DFT results

When Ta2MoIr8Ni in P3m1 is calculated with PET-OMat-S (machine-learned potential), the conventional cell volume (12 atoms) is 185.5 Å³. When KIn5Br6 in C2/m is calculated with r2SCAN+rVV10, the conventional cell volume is 844.6 Å³, the number of atoms in the cell is 24 and the volume per atom is 35.19 Å³. We ran LDA on 1T-PdSe2 in P-3m1 and found that its conventional cell volume (Z = 1) is 56.06 Å³. We ran r²SCAN on NaCuMnSe2S in Cmcm and found that its conventional cell volume is 465.1 Å³, its number of formula units Z is 4 and its volume per atom is 19.38 Å³.